First-principles data

We ran r2SCAN with HSE06 band edges on largely disordered Zr3Ni on amorphous Al2O3 with 2 O/nm² between them (remark: a learned potential made the glass; doubtful) and found that its Φ_Bp is 4.929 eV.
When the a-Al₂O₃–AlIn interface is calculated with r2SCAN with HSE06 band edges (remark: a learned potential made the glass; doubtful), the Φ_Bp is 4.48 eV.
When a HfSn contact on InP(100) is calculated with r2SCAN with HSE06 band edges (remark: this method failed its lab check), the Φ_Bp is 1.06 eV.
We ran r2SCAN+rVV10 with HSE06 band edges on Bi₂Se₃ monolayer/TiN(110) (remark: the sheet didn't stay whole; this method failed a lab check: a barrier's change between two contacts, against spectra) and found that its Φ_Bp is 1.428 eV.
When the a-HfO₂–Mo₃Zn interface is calculated with r2SCAN with HSE06 band edges (remark: a learned potential made the glass; doubtful), the Φ_Bp is 3.942 eV.
When CaPd on amorphous HfO2 is calculated with r2SCAN with HSE06 band edges (remark: a learned potential made the glass; doubtful), the Φ_Bp is 4.54 eV.
We ran r2SCAN with HSE06 band edges on the a-HfO₂–Tl interface (remark: a learned potential made the glass; doubtful) and found that its Φ_Bp is 4.051 eV.
When the a-Al₂O₃–Ti₃Be interface is calculated with r2SCAN with HSE06 band edges (remark: a learned potential made the glass; doubtful), the Φ_Bp is 4.51 eV.
We ran r2SCAN with HSE06 band edges on crystalline Mo3TaN4 on amorphous Al2O3 with 7 O/nm² between them (remark: a learned potential made the glass; doubtful) and found that its Φ_Bp is 2.54 eV.
We ran r2SCAN with HSE06 band edges on crystalline ScTiN2 on amorphous ZrO2 (remark: a learned potential made the glass; doubtful) and found that its Φ_Bp is 4.229 eV.
When a cubic Ni₃Ge(111) contact on rhombohedral Bi₂Se₃(0001) is calculated with r2SCAN+rVV10 with HSE06 band edges (remark: this method failed a lab check: a barrier's change between two metals on one substrate), the Φ_Bp is 1.07 eV.
We ran r2SCAN with HSE06 band edges on the a-HfO₂–largely disordered HfIr interface, with 7 interfacial O atoms per nm² (remark: a learned potential made the glass; doubtful) and found that its Φ_Bp is 3.92 eV.
When the a-ZrO₂–Nb₃Hf interface is calculated with r2SCAN with HSE06 band edges (remark: a learned potential made the glass; doubtful), the Φ_Bp is 4.026 eV.
When crystalline AlTi on amorphous HfO2 is calculated with r2SCAN with HSE06 band edges (remark: a learned potential made the glass; doubtful), the Φ_Bp is 4.179 eV.
We ran r2SCAN+rVV10 with HSE06 band edges on a tetragonal RuO₂(100) contact on cubic Bi₂Sn₂O₇(110) (remark: this method failed a lab check: a barrier's change between two metals on one substrate) and found that its Φ_Bp is 2.14 eV.
When the a-P₀.₇Si₀.₃O₂.₃₅/4H-SiC insulator-semiconductor interface is calculated with r2SCAN with hybrid band edges (remark: a learned potential made the glass), the ΔE_v (barrier for holes) is 1.808 eV.